{"compound": "Ca3V2O8", "space_group": "C2/m", "method": "DFT (PBEsol)", "cell volume (Z = 2) [Å³]": 333.6, "volume per atom [Å³]": 12.83}
{"compound": "Li2VRhAs2", "space_group": "P-4m2", "method": "DFT (r2SCAN)", "conventional cell volume (Z = 1) [Å³]": 98.04}
{"compound": "orthorhombic Ga₆P₂As₃Sb", "space_group": "No. 25", "method": "GFN1-xTB (tight binding)", "cell volume V [Å³]": 290.7, "number of atoms in the cell": 12}
{"compound": "tetragonal Ag₂CuIn", "space_group": "No. 139", "method": "DFT (PBEsol)", "cell volume [Å³]": 131.3, "number of formula units Z": 2}
{"compound": "MgMnSTe", "space_group": "P4/mmm", "method": "DFT (PBEsol)", "remark": "not the ground state", "unit-cell volume (4 atoms) [Å³]": 82.23}
{"compound": "tetragonal Li₂HgS₂", "space_group": "No. 139", "method": "PET-OMat-S (machine-learned potential)", "unit cell volume (10 atoms) [Å³]": 208.0}
{"compound": "wurtz-stannite Ag₂CdGeS₄", "method": "DFT (PBEsol)", "cell volume (Z = 2) [Å³]": 356.4}
{"compound": "Sc2SiSe", "space_group": "Cmcm", "method": "DFT (r2SCAN)", "unit cell volume [Å³]": 306.7, "number of formula units Z": 4}
{"compound": "tetragonal CsInS₂", "space_group": "No. 140", "method": "r2SCAN+rVV10", "unit cell volume (Z = 4) [Å³]": 473.8}
{"compound": "rhombohedral Cd₆TeO₆F₆", "space_group": "No. 148", "method": "DFT (r2SCAN)", "unit cell volume (hexagonal axes) [Å³]": 755.8, "number of formula units Z": 3}
{"compound": "Hf2TaRu5B2", "space_group": "P4/mbm", "method": "DFT (r2SCAN)", "unit cell volume [Å³]": 273.2, "number of atoms in the cell": 20}
{"compound": "Si", "space_group": "Ia-3", "method": "PET-MAD-S 1.6 (machine-learned potential)", "cell volume V [Å³]": 293.7, "number of atoms in the cell": 16}
{"compound": "NbMo3", "space_group": "R-3m", "method": "DFT (PBE)", "volume of the conventional unit cell (hexagonal axes, Z = 3) [Å³]": 195.1, "volume per atom [Å³]": 16.26}
{"compound": "triclinic SnSi₃", "space_group": "No. 1", "method": "GFN1-xTB (tight binding)", "remark": "doubtful: it relaxed to a cell whose proportions differ from the given one's by over 8%", "unit cell volume (8 atoms) [Å³]": 155.8}
{"compound": "triclinic RbAs₃O₆", "space_group": "No. 2", "method": "HSEsol", "unit cell volume (Z = 4) [Å³]": 696.4}
{"compound": "monoclinic TaCl₅", "space_group": "No. 12", "method": "optB86b-vdW", "unit cell volume [Å³]": 1893, "number of formula units Z": 12}
{"compound": "trigonal MgV₂O₃", "space_group": "No. 164", "method": "r2SCAN+U", "unit cell volume [Å³]": 58.74, "number of formula units Z": 1, "volume per atom [Å³]": 9.790}
{"compound": "monoclinic Zr₂CoGa₃", "space_group": "No. 8", "method": "DFT (r2SCAN)", "cell volume (Z = 2) [Å³]": 199.8}
{"compound": "Mg2In4Ge2AsP7", "space_group": "Cm", "method": "hybrid DFT (HSE06)", "unit cell volume [Å³]": 772.5, "number of formula units Z": 2}
{"compound": "CdZnS2", "space_group": "P3m1", "method": "PW91", "volume of the unit cell [Å³]": 93.12, "number of formula units Z": 1}
{"compound": "orthorhombic BaSrBiInS₅", "space_group": "No. 36", "method": "DFT (PBEsol)", "unit cell volume (Z = 4) [Å³]": 915.6}
{"compound": "TiNbGaC", "space_group": "P-3m1", "method": "r2SCAN+rVV10", "volume of the conventional unit cell [Å³]": 111.6, "number of atoms in the cell": 8, "volume per atom [Å³]": 13.94}
{"compound": "UMnAsN", "space_group": "P4/nmm", "method": "DFT (r2SCAN)", "unit cell volume (Z = 2) [Å³]": 137.3}
{"compound": "orthorhombic MgLaNO", "space_group": "No. 26", "method": "DFT (PBEsol)", "volume of the unit cell (8 atoms) [Å³]": 128.8}